Compound, Symmetry, Functional, Density of states effective mass of holes calculated with the HSE06 hybrid functional [m0]
Cd3Te2Se, "Cc, monoclinic", "HSE06 with spin-orbit coupling where it matters, at 300 K", 0.63